DFT results

## TiGa3 on InP(001)
DFT-r2SCAN results
interface energy: 0.59 J/m²